Simulation summary

compound; space group; theory; result
Cs1 Mo1 O6 Te1; P312; SOGGA; "conventional cell volume (Z = 1) 161.4 Å³; volume per atom 17.93 Å³"
NpB6 (neptunium hexaboride); P4/mmm; PET-OMat-S (machine-learned potential); conventional cell volume (Z = 1) 68.20 Å³
Al1 Ga3 P4; P-43m; DFT (PBEsol); "conventional cell volume 161.6 Å³; number of formula units Z 1"
Ge1 Pt4 Te5; R-3m; DFT (r2SCAN); conventional cell volume (hexagonal axes, Z = 3) 660.2 Å³